Within r²SCAN, Ti3TaRh4 (Pmma, No. 51) is found to have a colour CIELAB (L*) of 77, a colour CIELAB (a*) of 3, a colour CIELAB (b*) of 3 and a colour CIELAB (C*) of 4. Within LDA, CuS2 (R-3m, No. 166) is found to have a density of states within about 0.2 eV of the Fermi level of 0.550 states/eV per atom and a mean Fermi velocity of 6.110 10⁵ m/s. H_i in ordered Mg0.25Hg0.75Se (P-43m, No. 215) (in the growth that favours it most) was studied in r²SCAN+rVV10 with HSE06 band edges, where its formation energy with Fermi level at valence band top (charge +1) equals 0.45 eV and its formation energy with Fermi level at valence band top (charge 0) equals 1.21 eV. Within r²SCAN+rVV10, CaPbSn2Cl8 (P-1, No. 2) is found to have a computed least direct gap of 3.63 eV and a computed band gap with spin-orbit coupling of 3.00 eV. Within r²SCAN+rVV10, the (0001) face of RhTa3S6 (P6322, No. 182) is found to have a work function of 4.75 eV. Within r²SCAN and r²SCAN+rVV10, TlSmP2Se6 (P21) is found to have an electronic permittivity of 7.46, an ionic permittivity of 4.93, a refractive index of 2.73, a birefringence of 0.051, a reflectance below the gap of 0.215 and an electronic polarisability of 42.8 Å³ per formula unit. Within r²SCAN, SrTe2O5 (P21/c) is found to have a bulk over shear modulus of 1.90, a longitudinal sound speed of 3.01 km/s, a transverse sound speed of 1.68 km/s, a mean sound speed of 1.87 km/s, a Debye temperature of 209 K and a minimum lattice thermal conductivity of 0.50 W/(m K). HfTcRhSn (F-43m) was studied in r²SCAN, where its volume equals 16.7 Å³/atom.